DFT results

1. Ba2SeS (Pmmn), at 600 K: r²SCAN+rVV10 κ_lat 2.6 W/mK, isotopically pure κph 2.6 W/mK, lattice thermal conductivity κL for 100 nm grains 1.8 W/mK, phonon thermal diffusivity Dph 2.1 mm²/s, constant-volume volumetric heat capacity ρc_v 1.20 MJ/(m³ K), heat-capacity-weighted relative anharmonic linewidth (% of phonon frequency) 4.3
2. NaAlMo2O8 (C2/c), temp. 300 K: DFT (r2SCAN) κph ∥ a 2.5 W/mK, κL along b 1.5 W/mK, κph ∥ c 1.1 W/mK
3. Mg14NiMnO16 (Pmmm), temp. 600 K: r²SCAN+U κph ∥ a 14 W/mK, κL along b 15 W/mK, κph ∥ c 13 W/mK
4. Mn3Cr3O8 (C2/m), temp. 300 K: r²SCAN+U κph ∥ a 22 W/mK, κL along b 22 W/mK, κph ∥ c 24 W/mK
5. monoclinic AgO, temp. 600 K: DFT (r2SCAN) κph ∥ a 3.3 W/mK, κL along b 2.4 W/mK, κph ∥ c 3.8 W/mK
6. Sc2IrO6 (P4_2/mnm), temp. 600 K: DFT (r2SCAN) κ_lat 6.2 W/mK, isotopically pure κph 6.2 W/mK, lattice thermal conductivity κL for 100 nm grains 4.5 W/mK, phonon thermal diffusivity Dph 1.9 mm²/s, constant-volume volumetric heat capacity ρc_v 3.28 MJ/(m³ K), heat-capacity-weighted relative anharmonic linewidth (% of phonon frequency) 3.8
7. BaV3O8 (P2_1/m), temp. 300 K: r²SCAN+U κph ∥ c 0.89 W/mK
8. BaCaMgAsP (Cmc2_1), temp. 300 K: r²SCAN+rVV10 κph ∥ a 3.6 W/mK, κL along b 2.0 W/mK, κph ∥ c 2.6 W/mK
9. PdSO4 (P4_2/m), temp. 300 K: DFT (r2SCAN) κ_lat 14 W/mK, isotopically pure κph 15 W/mK, lattice thermal conductivity κL for 100 nm grains 8.9 W/mK, phonon thermal diffusivity Dph 7.3 mm²/s, constant-volume volumetric heat capacity ρc_v 1.94 MJ/(m³ K), heat-capacity-weighted relative anharmonic linewidth (% of phonon frequency) 1.0
10. InSbSe (Cm), temp. 300 K: r²SCAN+rVV10 κ_lat 3.2 W/mK, isotopically pure κph 3.2 W/mK, lattice thermal conductivity κL for 100 nm grains 2.0 W/mK, phonon thermal diffusivity Dph 2.7 mm²/s, constant-volume volumetric heat capacity ρc_v 1.19 MJ/(m³ K), heat-capacity-weighted relative anharmonic linewidth (% of phonon frequency) 0.97
11. La2SiO5 (P2_1/c), temp. 300 K: DFT (r2SCAN) κph ∥ a 2.4 W/mK, κL along b 1.9 W/mK, κph ∥ c 1.6 W/mK
12. GaTeCl (Pnnm), temp. 300 K: r²SCAN+rVV10 κph ∥ a 2.3 W/mK, κL along b 0.80 W/mK, κph ∥ c 3.4 W/mK